First-principles data

When tetragonal BaCu₂GeS₄ (I4̄2m) is calculated with PBEsol (remark: doubtful: two programs disagree under PBEsol), the extinction coefficient at 589 nm is 0.893 and the refractive index at 193 nm is 2.387.